DFT results

crystal; symmetry; functional; remark; result
rhombohedral Sr₂RhAl; R3m; GGA-PBEsol; without LO-TO splitting; maximum zone-center phonon frequency (no LO-TO splitting) 323 1/cm
tetragonal MgRh₂Al₂; P4/mbm; r²SCAN; -; "4d orbital population per Rh atom (occupied states) 8.6; occupied Rh 4d band centre relative to E_F -2.81 eV; 3p orbital population per Al atom (occupied states) 2.3; occupied Al 3p band centre relative to E_F -3.72 eV"